1. tetragonal Fe2Ce2O3S2 in I4/mmm: DFT (r2SCAN) mean Bader charge (Ce) 2.10 e, mean Bader charge (Fe) 1.15 e, mean Bader charge (O) -1.32 e, mean Bader charge (S) -1.27 e
2. rhombohedral Rb2ThB2O6 in R-3m: DFT (r2SCAN) mean Bader basin volume (Rb) 24.1 Å³, mean Bader basin volume (Th) 18.3 Å³, mean Bader basin volume (B) 1.7 Å³, mean Bader basin volume (O) 17.0 Å³
3. Sr2Pd in Pnma: G0W0@r²SCAN lifetime of electrons at 2 eV by G0W0 3.5 fs, inelastic mean free path of electrons at 2 eV by G0W0 0.8 nm
4. TaWReSe6 in P1: HSE06+D3 volume 19.2 Å³ per atom